First-principles data

When Co2O (P-31m) is calculated with MS0 (remark: another spin order may be lower), the total spin moment is 4.42 μB per formula unit. We ran r2SCAN on CaMnSb3 (Pbcm) and found that its total magnetic moment is 0.00 μB per formula unit. We ran PBEsol+SOC on monoclinic Fe2NiB2 (P2/m) (remark: another spin order may be lower) and found that its magnetic moment is 3.15 μB/formula unit. When rhombohedral Ti2MnCo6As6 (R-3) is calculated with PBEsol (remark: another spin order may be lower), the total spin moment is 3.33 μB per formula unit. We ran r2SCAN on hexagonal Hf3Pt3Al2 (P6_3/mcm) and found that its total magnetic moment is 0.00 μB per formula unit. We ran PBEsol on tetragonal Mg4CuO5 (I4/mmm) and found that its magnetic moment is 0.78 μB/formula unit. When orthorhombic Nb2WMo (Immm) is calculated with r2SCAN, the total spin moment is 0.00 μB/formula unit. We ran r2SCAN on tetragonal Ag2Mn2O3 (P4_32_12) and found that its magnetic moment is 0.00 μB/formula unit.